Computed values

Formula; Symmetry; Method; Remark; Total magnetic moment [μB per formula unit]
Bi2YO4Cl; #123; r2SCAN+rVV10; -; 0.00
TiRuS3; R-3; r2SCAN+rVV10; -; 0.00
Sn3Ti4Y4Ge; #107; HSE03; another spin order may be lower; 2.62
TlFeO4C; #29; r2SCAN+U; -; 0.00
Zn2AuMn; #119; DFT-r2SCAN; -; 4.03
ε-FeSi; P213; r2SCAN+D4; in its own antiferromagnetic order; 0.00
CrTi3CN; #38; DFT-HSE06; another spin order may be lower; 0.95
W10O29; #10; SCAN; -; 0.00
copper aluminium ditelluride (CuAlTe2); #14; r2SCAN+rVV10; -; 0.00
L12 Pt3Fe; #221; DFT-r2SCAN; not the ground state; 4.76
Ba2NaNCl2; #164; r2SCAN+rVV10; -; 0.00
RuCr3V2; #166; DFT (LDA); -; 0.00
NiZnCu2O5; #1; r2SCAN+U; -; 0.00
SnVSe4; #156; r2SCAN+rVV10; another spin order may be lower; 1.1
HfLa6O12; #148; DFT-r2SCAN; -; 2.00
luzonite-type AlGa3As4; -; DFT-r2SCAN; -; 0.00
ScU3Sb5; #193; r2SCAN+rVV10; the magnetic order is undecided; 7.61
Cs2AgHgF6; I4/mmm; DFT-r2SCAN; -; 0.00
Al4Ba3; #71; DFT-r2SCAN; -; 0.71
Cu2Th3P2O4; R-3m; DFT-r2SCAN; -; 0.00
Al2CaSiO6; #14; DFT-r2SCAN; -; 0.00
Cs2Rh2NiS4; Fmmm; DFT-HSE06; another spin order may be lower; 2.00
MoNbO2F4; #12; r2SCAN+U; -; 0.00
Ni3Pt3FePd; #115; DFT-r2SCAN; another spin order may be lower; 6.96
Zn2CdMgO4; #121; DFT-r2SCAN; -; 0.00
PuO2(SO4); P21/c; r2SCAN+U; -; 2.0
Al2Fe3Si; #164; DFT (LDA); other calculations of this phase find no net moment; 0.93
Sc6Mn2Bi; Immm; DFT-r2SCAN; -; 0.00
Ba2RbIO6; #11; DFT-PBE; -; 0.00
W3RhP2; P42/mmc; r2SCAN+rVV10; -; 0.00
Mg2ErNa; #225; DFT-r2SCAN; 4f moments left out; 0.00
NiPrSi2; #38; DFT-r2SCAN; another spin order may be lower; 2.49